Computed values

Compound, Symmetry, Functional, μ_0M_s [T], Spin polarization ratio at the Fermi level [%]
Ba10TiRu4O20, #42, DFT-r2SCAN, 0.18, -92